When YPd₂Ge₂ (I4/mmm) is calculated with r2SCAN, the volume of the conventional unit cell is 181.9 Å³, the number of formula units Z is 2 and the volume per atom is 18.19 Å³.

When NaK2I3 (C2/m) is calculated with PBEsol, the volume of the conventional unit cell (12 atoms) is 472.5 Å³ and the volume per atom is 39.37 Å³.